Computed values

cubic CdS (F-43m) by LDA → cell volume V (Z = 4) 193.4 Å³
Ti4RhCd (P4/mmm) by r2SCAN → cell volume V 100.5 Å³, number of formula units Z 1
Cu2In3Sn (Cmmm) by HSE06 → cell volume V (12 atoms) 257.7 Å³
Cs3PO3S (P213) by r2SCAN → cell volume V 812.5 Å³, number of formula units Z 4
DyAuSn (P63mc) by r2SCAN → cell volume V 140.2 Å³, number of atoms in the cell 6
AgBSe2 (I-42d) by vdW-DF-C09 → cell volume V 306.7 Å³, number of formula units Z 4, volume per atom 19.17 Å³
TlPb2PuCl8 (P2/m) by r2SCAN+U → cell volume V (12 atoms) 399.8 Å³
Li2BaSrBi2 (P-3m1) by PBEsol → cell volume V 181.2 Å³, number of atoms in the cell 6
TlBa2TaO6 (C2/m) by r2SCAN → cell volume V 299.0 Å³, number of formula units Z 2
1T-TiS2 by optPBE-vdW → cell volume V (Z = 1) 59.80 Å³
As2SSe2 (C2/m) by r2SCAN+rVV10+SOC → cell volume V (10 atoms) 221.5 Å³, volume per atom 22.15 Å³
BePtBr6 (P1) by r2SCAN → cell volume V 481.8 Å³, number of formula units Z 2, volume per atom 30.11 Å³
chalcopyrite AgGaS2 by PET-MAD-S 1.6 (machine-learned potential) → cell volume V 344.7 Å³, number of atoms in the cell 16, volume per atom 21.55 Å³
ordered Cd0.5Zn0.5S (P3m1) by MACE-MPA-0 (machine-learned potential) → cell volume V (4 atoms) 92.53 Å³, volume per atom 23.13 Å³
Mn4N3 (I4/mmm) by r2SCAN → cell volume V (Z = 2) 141.5 Å³
ZnWO4 (C2/c) by PBE+D3(BJ) → cell volume V (24 atoms) 297.7 Å³
TaWCN (Pm) by PBEsol → cell volume V (Z = 2) 83.95 Å³, volume per atom 10.49 Å³
LiGaS2 (I-42d) by PBEsol → cell volume V 321.5 Å³, number of formula units Z 4, volume per atom 20.09 Å³
TlCu4S3 (P4/mmm) by r2SCAN+rVV10 → cell volume V 136.9 Å³, number of formula units Z 1
Mn3Ni (P4/nmm) by r2SCAN → cell volume V (Z = 2) 107.9 Å³
LaYMo2N6 (Pm) by PBEsol → cell volume V (Z = 1) 158.2 Å³
PbCo6F14 (R-3) by r2SCAN+U → cell volume V (hexagonal axes) 712.5 Å³, number of atoms in the cell 63
Mg2SnGeO6 (C2/m) by rigid-ion Morse (force field) → cell volume V 204.4 Å³, number of formula units Z 2
SrMg2UN4 (Fmm2) by r2SCAN → cell volume V (32 atoms) 437.1 Å³, volume per atom 13.66 Å³